DFT results

Q: What does a search for surface states (r2SCAN) give for GaY3O6 [Cmc2_1, no. 36] (face: (1 1 0), atoms: as cut)?
A: The calculated total in-gap energy width of surface states is 1.54 eV, the calculated in-gap extent of occupied surface states above the bulk VBM is 0.48 eV and the calculated band gap narrowing due to unoccupied surface states is 1.06 eV.